HSE06 predicts that Cs2TaClF6 (space group C2/m) has a calculated band gap of 4.64 eV.

r²SCAN+SOC predicts that C16H24MnN6O10S4 (space group P-1) has a spin magnetisation of 0.10 T.

r²SCAN+rVV10 with HSE06 band edges gives antisite tellurium on the zinc sublattice (Te_{Zn}) in Zn2TeSe (space group I-42d) (growth conditions most conducive to defect formation) a formation energy with Fermi level at valence band top (charge +2) of 1.20 eV, a formation energy with Fermi level at valence band top (charge +1) of 1.41 eV, a formation energy with Fermi level at valence band top (charge 0) of 2.17 eV, a formation energy with Fermi level at valence band top (charge -1) of 3.69 eV and a formation energy with Fermi level at valence band top (charge -2) of 5.48 eV.

r2SCAN gives Sr4NF5 (space group Immm) (absolute temperature 300 K) a lattice thermal conductivity of 3.3 W/(m K), an isotopically pure lattice thermal conductivity of 3.3 W/(m K), a lattice thermal conductivity in 100 nm grains of 2.5 W/(m K), a lattice thermal diffusivity of 1.6 mm²/s, an isochoric heat capacity of 2.06 MJ/(m³ K) and a heat capacity weighted anharmonic linewidth percent of frequency of 3.2.

r2SCAN predicts that TaCo2B (space group Pnma) has a density of 12.21 g/cm³, an energy above competing phases of 67 meV/atom, a cohesive energy of 6.29 eV/atom and a states at Fermi level of 0.29 per eV per atom.

r²SCAN+rVV10 gives La0.55Hf0.27Zr0.18O1.72 glass (remark: a learned potential made the glass) a density of 6.840 g/cm³, a Young's modulus of 100.493 GPa, a mean coordination of the cations of 6.514, a mean bond length of 2.326 Å and a formation energy of -3.738 eV/atom.

r2SCAN gives Hf2Rh5Pt (space group Pbam) an energy of formation of -0.87 eV per atom.

HSE06+SOC predicts that electrons in HfGeTe4 (space group Cmc21) has a Seebeck coefficient at 900 K (doping 1e+18 per cm³) of -178 μV/K, a Seebeck coefficient at 900 K (doping 1e+19 per cm³) of -420 μV/K, a Seebeck coefficient at 900 K (doping 1e+20 per cm³) of -253 μV/K and a Seebeck coefficient at 900 K (doping 1e+21 per cm³) of -94 μV/K.

HSE06 gives hydrogen on the oxygen site (H_{O}) in lanthanum-aluminum-oxygen glass (20 at.% La, 20 at.% Al and 60 at.% O) (mean of the individual site values) (remark: this method missed its lab check; a learned potential made the glass; only 3 of 6 sites gave a value) a vertical level above valence band (charge 0 to +1) of 3.39 eV, a vertical level below conduction band (charge 0 to +1) of 1.88 eV, a vertical level above valence band (charge -1 to 0) of 2.73 eV and a vertical level below conduction band (charge -1 to 0) of 2.54 eV.

r²SCAN+rVV10 with HSE06 band edges predicts that titanium nitride bromide/ZnPS3 bilayer has an electron barrier from the lower sheet into the upper of -2.029 eV.

r²SCAN+rVV10 shifted to the HSE06 gap predicts that PuSn2F8 (space group C2/m) has a refractive index at 589 nm (nearly perpendicular to the bc plane) of 1.90, a refractive index at 589 nm (at 5° from c) of 2.00 and a refractive index at 589 nm (along b) of 2.12.

r2SCAN predicts that Cu6NbVTe8 (space group P-4m2) has a density of 6.137 g/cm³, a mean distance to the nearest neighbour of 2.579 Å, a lattice constant a of 8.394 Å, a lattice constant c of 5.936 Å and a mean distance from the Nb site to its 10 nearest neighbours of 2.842 Å.

r²SCAN+U+rVV10 gives K3MnIn3Br8 (space group R-3m) a magnetisation of 0.11 T.

r2SCAN gives Hf2Ta4Ge3C3 (space group C2/c) a field gradient Vzz (Hf) of -2.18 ×10²¹ V/m², a field gradient's asymmetry (Hf) of 0.95, a quadrupole coupling size (Hf) of 177 MHz and a highest NQR line (Hf) of 34.3 MHz.

r²SCAN+rVV10 predicts that a film of cubic cobalt(111) on hexagonal niobium nitride (10-10) has a work of separation of 2.87 J/m², a shortest distance across of 1.91 Å and a contact potential of -0.27 eV.

r2SCAN gives RuPdSi (space group P4/nmm) a reflectance at 589 nm of 43.28 %, a refractive index at 589 nm of 3.045, an extinction coefficient at 589 nm of 2.261, a refractive index at 193 nm of 1.463 and an extinction coefficient at 193 nm of 1.893.